Compound	Space group	Functional	Remark	Total spin moment per formula unit [μB]
LuLi$_{3}$	P6$_{3}$/mmc, No. 194	DFT (r2SCAN)	-	0.00
Tl2GeO3	P63/mmc	HSEsol	-	0.00
Co$_{3}$FeCrV	P3m1, No. 156	DFT (r2SCAN)	-	9.74
TiCdLi$_{2}$O$_{4}$	I-42m, No. 121	DFT (r2SCAN)	-	0.00
double perovskite barium manganese tungstate	-	PBE+U	-	0.00
Co6SiSb	P4/mmm	DFT (LDA)	another spin order may be lower	1.42
RuMnScSi$_{2}$	I-4m2, No. 119	r²SCAN+rVV10	-	2.85
AsS2	P21	r²SCAN+rVV10	-	0.00
Ni$_{7}$Sb	Fm-3m, No. 225	DFT (r2SCAN)	another spin order may be lower	3.19
Pd$_{3}$Mg$_{2}$Li$_{3}$Ge$_{3}$	P3m1, No. 156	DFT-PBEsol	-	0.00
PbInLi$_{2}$	P4/mmm, No. 123	DFT-PBEsol	-	0.00
Co$_{5}$W	Pmmm, No. 47	DFT-PBEsol	another spin order may be lower	5.55
lacunar spinel V$_{4}$GaSe$_{8}$	F-43m, No. 216	revTPSS	-	5.00
AgIrO2	R-3m	DFT (r2SCAN)	-	0.00
GdHfRh2	P4/mmm	DFT (r2SCAN)	the magnetic order is undecided	7.27
RbBrF$_{6}$	R-3, No. 148	DFT (r2SCAN)	-	0.00